Calculated properties

Formula, Space group, Method, Result
Al₂Ca₃F₁₂, No. 230, r²SCAN+rVV10, shear modulus of elasticity 36 GPa; elastic modulus 91 GPa
Ru₅FeZr₆, No. 71, DFT-r2SCAN, shear modulus of elasticity 80.0 GPa; elastic modulus 209 GPa; Poisson ratio 0.31; crystallographic density D_x 8.94 g/cm³; bulk modulus B 182 GPa; universal anisotropy factor A_U 0.44